DFT results

r2SCAN+rVV10 run on In2Te2S [Imm2], at T = 300 K finished: median free path ℓ of the phonons that carry heat = 31 nm, median phonon group velocity (heat-carrying modes) = 1.4 km s⁻¹, τ_median of heat-conducting phonons = 20 ps
r²SCAN run on intermetallic SrIr2GaSn [P4/nmm] finished: E_f = -0.57 eV/atom
r²SCAN run on Y3AgGeS7 [P63], at 300 K finished: a-axis lattice thermal conductivity of a single 100 nm grain = 0.92 W/m-K, b-axis lattice thermal conductivity of a single 100 nm grain = 0.92 W/m-K, κL along c in a single 100 nm grain = 1.7 W/m-K
r²SCAN run on intermetallic Pr3Tl5 [Cmcm] finished: real dielectric function ε1(633 nm) = -0.40, Im(ε) at 633 nm = 21
r²SCAN run on intermetallic Pt3CuSn [C2/c] finished: C44 = 52.6 GPa, C55 = 59.0 GPa, C66 = 60.2 GPa, C15 = 21.9 GPa, C25 = -26.9 GPa, C35 = 18.2 GPa
r²SCAN run on intermetallic Nb2Co2Zn [P4/mbm] finished: shortest Nb–Co bond length = 2.46 angstrom, shortest Co–Zn bond length = 2.71 angstrom
r²SCAN run on intermetallic Nb2Zn3Al3 [Pmmm] finished: C44 = 94.9 GPa, C55 = 89.6 GPa, C66 = 106 GPa
r2SCAN+U run on indium tungsten oxide (InWO2) [C2/m] finished: mean phonon frequency ⟨ω⟩ for In atoms = 94 cm⁻¹, mean phonon frequency ⟨ω⟩ for W atoms = 148 cm⁻¹, mean phonon frequency ⟨ω⟩ for O atoms = 413 cm⁻¹